Formula  Space group  Functional  Remark  Magnetic moment [μB per formula unit]
Au2RuO6  P-4n2  r2SCAN  -  0.00
(ClO2F)2(Cl2)(ClF3)2  #2  r²SCAN+rVV10  -  0.00
Tl2O  R-3m  r²SCAN+rVV10  -  0.00
Li2AuBi  #225  r2SCAN  -  0.00
antiperovskite Gd3AlC  -  HSE06  other calculations of this phase find no net moment  21.19
Nb3B2  #127  PBEsol  -  0.00
cubic perovskite thallium manganese chloride  -  optB86b-vdW  in its own antiferromagnetic order  0.00
MnNi2  #12  PBEsol+SOC  not the ground state  4.49